## Ra2AcTaO6 (No. 12)
r2SCAN results
unit cell volume (20 atoms): 347.2 Å³
volume per atom: 17.36 Å³